filled skutterudite Ru4CeP12 was studied in OFR2, where its net magnetic moment μ equals 0.0 Bohr magnetons per atom.
Within r2SCAN + SOC, holes in IrSi3P3 (P21) is found to have a maximum power factor divided by relaxation time at 300 K of 15 ×10¹⁰ W/(m K² s), a maximum power factor divided by relaxation time at 600 K of 22 ×10¹⁰ W/(m K² s) and a maximum power factor divided by relaxation time at 900 K of 24 ×10¹⁰ W/(m K² s).
Pa2InNa3Te6 (C2/m, No. 12) was studied in DFT-HSE06, where its computed E_gap equals 0.5 eV.
Within r2SCAN+U+rVV10, TiF (R-3m, No. 166) is found to have a perceptual lightness L* of 68, a redness (a*) of 5, a CIELAB b* of -6 and a CIELAB chroma of 8.